titanium(IV) sulfide (TiS2) (space group R-3m), small electron polaron; r²SCAN+rVV10 (remark: no self-trapped carrier was found); trapping energy: 0.00 eV
lithium ditungstate (Li2W2O7) (space group P-1), small electron polaron; r2SCAN; trapping energy: 0.77 eV; level below conduction band: 1.84 eV; distortion energy: 1.07 eV; hopping barrier: 0.29 eV
trigonal trimagnesium dibismuthide, small electron polaron; r²SCAN+rVV10 (remark: no self-trapped carrier was found); trapping energy: 0.00 eV
Wadsley–Roth Nb9O21(PO4) (space group I-4), small hole polaron; r2SCAN (remark: By its imaginary polar vibration the perfect crystal would distort at 0 K, and these numbers are for the undistorted form); trapping energy: 0.69 eV; level above valence band: 2.01 eV; distortion energy: 1.32 eV
ordered Mg0.2Zn0.8O (space group P3m1), small electron polaron; r2SCAN (remark: no self-trapped carrier was found); trapping energy: 0.00 eV